BSeF in P21/m; r²SCAN+rVV10; nearest-neighbour B–F distance: 1.34 Å; nearest-neighbour B–Se distance: 2.10 Å
AuInSn in P42/mmc; r2SCAN meta-GGA; nearest-neighbour Au–In distance: 2.88 Å; nearest-neighbour Au–Sn distance: 2.88 Å
CaF6GaRb in #74; r2SCAN meta-GGA; nearest-neighbour Ga–F distance: 1.87 Å; nearest-neighbour Ca–F distance: 2.19 Å; nearest-neighbour Rb–F distance: 2.89 Å
Ba3Br2O4Te in #38; r²SCAN+rVV10; nearest-neighbour Te–O distance: 1.99 Å; nearest-neighbour Ba–O distance: 2.56 Å; nearest-neighbour Ba–Br distance: 3.42 Å
AgF3 in #204; r2SCAN meta-GGA; nearest-neighbour Ag–F distance: 2.04 Å
I2PPa2 in #164; r²SCAN+rVV10; nearest-neighbour Pa–P distance: 2.73 Å; nearest-neighbour Pa–I distance: 3.18 Å
NbV3Se2S6 in Pmm2; r²SCAN+rVV10; nearest-neighbour V–S distance: 2.35 Å; nearest-neighbour Nb–S distance: 2.44 Å; nearest-neighbour V–Se distance: 2.48 Å
Al6HfMo in #123; r2SCAN meta-GGA; shortest Al–Al distance: 2.72 Å; nearest-neighbour Hf–Al distance: 2.72 Å; nearest-neighbour Mo–Al distance: 2.72 Å
Au9Pd3Y in #12; r2SCAN meta-GGA; nearest-neighbour Pd–Au distance: 2.68 Å; shortest Au–Au distance: 2.73 Å; nearest-neighbour Y–Au distance: 3.07 Å
KCuOsCl6 in C2; r²SCAN+rVV10; nearest-neighbour Os–Cl distance: 2.32 Å; nearest-neighbour Cu–Cl distance: 2.35 Å; nearest-neighbour K–Cl distance: 3.05 Å
CdGeKP2 in #2; r²SCAN+rVV10; nearest-neighbour Ge–P distance: 2.34 Å; nearest-neighbour Cd–P distance: 2.55 Å; nearest-neighbour K–P distance: 3.23 Å
BaBiP in #63; r²SCAN+rVV10; shortest P–P distance: 2.37 Å; shortest Bi–Bi distance: 3.13 Å; nearest-neighbour Ba–P distance: 3.31 Å
Cl6GaI in #4; r²SCAN+rVV10; nearest-neighbour Ga–Cl distance: 2.14 Å; nearest-neighbour I–Cl distance: 2.34 Å
Ca3LaZn8 in #156; r2SCAN meta-GGA; shortest Zn–Zn distance: 2.69 Å; nearest-neighbour Ca–Zn distance: 3.12 Å; nearest-neighbour La–Zn distance: 3.17 Å
Cl6In2NpTl in #12; r²SCAN+U; nearest-neighbour Np–Cl distance: 2.72 Å; nearest-neighbour In–Cl distance: 3.09 Å; nearest-neighbour Tl–Cl distance: 3.17 Å
Mg4Pd4Pt5 in #87; r2SCAN meta-GGA; nearest-neighbour Mg–Pt distance: 2.70 Å; nearest-neighbour Mg–Pd distance: 2.74 Å